Simulation summary

According to r2SCAN meta-GGA, BaIr2Al3 (#63) has a density of states at the Fermi level with spin-orbit coupling of 0.47 per eV per atom. According to r2SCAN meta-GGA, CsLiOs2O8 (C2/m) has a nearest-neighbour Os–O distance of 1.73 Å, a nearest-neighbour Li–O distance of 2.05 Å and a nearest-neighbour Cs–O distance of 3.12 Å. At the GGA-PBEsol level, Sr2PtPd3Al4 (#115) shows a DOS within ~0.4 eV of E_F of 0.499 states/eV per atom. At the r2SCAN+rVV10 level, KCN (Pmmn) shows an isotropic shear modulus of 6.12 GPa, a polycrystalline elastic modulus E of 16.6 GPa and an isotropic Poisson ratio ν of 0.356. At the GGA-PBEsol level, PdNiAs (P-62m) shows a formation energy of -0.3 eV/atom. At the HSE06 + SOC level, kesterite Cu2ZnSnSe4 (#82) shows a m_e* of 0.11 m0. According to r2SCAN meta-GGA, Mg2Sc3TiS8 (#166) has a per-atom electron population of the occupied Sc(3d) states of 1.6, a per-atom electron population of the occupied Ti(3d) states of 2.6, a barycentre of the filled part of the Ti 3d band referenced to the valence band edge E_v of -2.62 eV, a per-atom electron population of the occupied S(3p) states of 5.0 and a barycentre of the filled part of the S 3p band referenced to the valence band edge E_v of -3.47 eV. According to r2SCAN+rVV10 with HSE06 band edges, a potassium vacancy defect in K2Au2SnS4 (#2) (site 2i at 0.03 0.26 0.08) (remark: further charges may be stable) has a number of unpaired spins in charge state 0 of 1 and a number of unpaired spins in charge state -1 of 0.00. According to SevenNet-l3i5 (machine-learned potential), TaW2MoCo2 (#42) has a formation energy of -0.2 eV/atom. At the r2SCAN meta-GGA level, orthorhombic antiperovskite Ca3GeO (#62) shows a mean Ca on-site force constant of 95 N/m, a mean Ge on-site force constant of 66 N/m and a mean O on-site force constant of 118 N/m. According to r2SCAN shifted to the HSE06 gap + SOC, CaPb3Br8 (#166) has a real part of the refractive index at 589 nm with the electric field perpendicular to c of 2.29 and a real part of the refractive index for E ∥ c at 589 nm of 2.17. At the r2SCAN+rVV10 level, Ni2PdTe6 (#162) shows an ε_2^inter(3 eV) of 7.5 and an ε_2^inter(5 eV) of 4.3. According to LAK, ScMo2B6 (#191) has a cell volume per atom of 9 A^3/atom. According to r2SCAN meta-GGA, LaGaO3 (#221) has a high-frequency dielectric constant of 4.78, an ε_0 − ε_∞ of 85.1, a refraction index of 2.19, an optical anisotropy Δn of 0.000, a reflectance R (hν < E_g) of 0.138 and a clamped-ion polarisability of 7.76 Å³ per formula unit. According to r2SCAN meta-GGA, NbMn2B4 (#71) has a Fermi-level DOS projected onto Nb 4d orbitals (per eV per Nb atom) of 0.40, a Fermi-level DOS projected onto Mn 3d orbitals (per eV per Mn atom) of 0.53 and a Fermi-level DOS projected onto B 2p orbitals (per eV per B atom) of 0.066. At the r2SCAN meta-GGA level, AgCuAl2Te4 (#82) shows a powder d_eff of 36.9 pm/V, a maximum SHG coefficient d for parallel pump and harmonic polarizations of 50.5 pm/V and a Miller's delta of 0.100 pm/V. According to GGA-PBEsol, the (011) surface plane of Zr6AgAu2 (#69) has a surface energy γ of 1.8 J m⁻². At the r2SCAN meta-GGA level, Ag3TiF9 (#9) shows a calculated E_gap of 0.4 eV. According to r2SCAN meta-GGA, VFeCo4Ga2 (P4/mmm) has a cell volume per atom of 12 A^3/atom. At the r2SCAN meta-GGA level, Ba2AgAl3Ge4 (#115) shows a cell volume per atom of 23 A^3/atom. At the r2SCAN meta-GGA level, Sr2Zn3Al5 (#115) shows a bulk elastic modulus of 59 GPa. According to HSE06 hybrid DFT, Cu2ZnO4 (#88) has a calculated direct gap E_g^dir of 2.05 eV and a calculated E_g^SOC of 2.02 eV. According to r2SCAN meta-GGA, Sr2Cu5Al5 (#65) has a magnetic moment per atom of 0.0 Bohr magnetons per atom. At the r2SCAN meta-GGA level, AgScTe2O8 (#65) (at 600 K) shows a heat-carrier mean free path (median) of 6.2 nm, a median group velocity of heat-carrying phonons of 3.0 km/s and a median lifetime of heat-carrying phonons of 2.1 ps. According to r2SCAN+rVV10, Ia-3 Pr2O3(110) on Fm-3m K2SiF6(110) has an ideal work of separation of 0.53 J m⁻², a closest atomic contact across the interface of 2.48 Å and a dipole potential step across the interface of -0.80 eV. At the HSE06 hybrid DFT level, the (110) surface plane of GdBiO4 (#15) (O-terminated, with Bi beneath, from the bulk band edges) shows an E_vac − E_VBM of 6.4 eV. At the r2SCAN meta-GGA level, Ta2VW (Fm-3m) shows a bulk elastic modulus of 203 GPa. At the HSE06 hybrid DFT level, CrB-type NiB (+1.5% shear strain between [010] and [100]) shows a frequency of the lowest Γ-point optical mode (negative values denote imaginary frequencies) of 201.1 cm^-1. According to r2SCAN meta-GGA, BaSrAgZn (#38) has an ε_2^inter(3 eV) of 4.1 and an ε_2^inter(5 eV) of 2.9. According to WC, TiFeRhGe (#216) (on the lattice of MnFeRhGe) has a calculated E_gap of 0.0 eV. At the r2SCAN meta-GGA level, Al2MoO6 (#14) shows a cell volume per atom of 10 A^3/atom. At the r2SCAN+U level, LiCaPuO5 (#15) shows a V_zz at the Li nucleus of 0.096 ×10²¹ V/m², an electric field gradient asymmetry η at the lithium nucleus of 0.67, a Li quadrupolar coupling magnitude of 0.093 MHz, a highest Li NQR frequency of 0.050 MHz, a V_zz at the Ca nucleus of 6.61 ×10²¹ V/m² and an electric field gradient asymmetry η at the calcium nucleus of 0.32.